Calculated properties

Task: estimate the HSE06 result for Ge5Te6 (space group P-31c).
Answer: computed energy band gap 0.23 eV